MoSSe, nanosheet, biaxially strained in plane by +3% | GFN1-xTB (tight binding) | reciprocal of the direction-averaged inverse hole effective mass 1.204 m₀ | strain energy 17.16 meV per atom | average in-plane stress (tensile positive) 2.728 N/m
CuAg$_{2}$TeS$_{3}$Cl (No. 8) | DFT-PBE (remark: doubtful) | reciprocal of the direction-averaged inverse hole effective mass 1.043 m₀
Cd$_{3}$STe$_{2}$ (No. 119) | DFT (LDA) | reciprocal of the direction-averaged inverse hole effective mass 0.114 m₀
BeZnS$_{2}$ (No. 156) | DFT-PBE | reciprocal of the direction-averaged inverse hole effective mass 0.563 m₀
rhombohedral lithium niobate (No. 161), at a pressure of 16 GPa | DFT-PBE (remark: doubtful) | reciprocal of the direction-averaged inverse hole effective mass 1.713 m₀
ScGaSb$_{2}$ (No. 156) | RPBE | reciprocal of the direction-averaged inverse hole effective mass 0.167 m₀
HfZr4O10 (I4/m) | DFT (LDA) (remark: doubtful) | reciprocal of the direction-averaged inverse hole effective mass 0.709 m₀
ScGaAlN$_{3}$ (No. 63) | DFT-PBE | reciprocal of the direction-averaged inverse hole effective mass 0.499 m₀ | total energy with respect to the I4mm-ordered phase 16.41 meV per atom
gold(I) iodide, nanosheet | PW91 | reciprocal of the direction-averaged inverse hole effective mass 0.419 m₀ | in-plane ⟨Y$_{2D}$⟩ 5.63 N/m
ScAlP$_{2}$ (No. 115) | DFT-PBEsol | reciprocal of the direction-averaged inverse hole effective mass 0.924 m₀ | modulus of rigidity (Hill average) 10.17 GPa | VRH Young's modulus 29.17 GPa | elastic constant C$_{11}$ 113.8 GPa | elastic constant C$_{12}$ 39.62 GPa
Al$_{3}$P$_{2}$N (No. 36) | DFT-PBEsol | reciprocal of the direction-averaged inverse hole effective mass 0.572 m₀ | modulus of rigidity (Hill average) 56.61 GPa | VRH Young's modulus 145.8 GPa | frequency of the highest optical mode at Γ in the computed cell 630.2 cm-1 | mixing enthalpy with respect to P63mc AlN and P63mc AlP 95.31 meV per atom | Poisson's ratio (Voigt–Reuss–Hill average) 0.288
ZrPtGe (F-43m) | mBJ | reciprocal of the direction-averaged inverse hole effective mass 0.407 m₀